Simulation summary

Cs2Mg2Cl3I3 (Pm) | PBEsol | unit cell volume (10 atoms): 347.0 Å³
Sc4GeTe3 (Pm-3m) | MACE-MPA-0 (machine-learned potential) | unit cell volume (8 atoms): 195.5 Å³
Cu2In2SeS3 (C2) | r2SCAN | unit cell volume: 352.0 Å³ | number of atoms in the cell: 16
CuPt-ordered Ga2PAs | LDA | unit cell volume (hexagonal axes): 254.1 Å³ | number of formula units Z: 3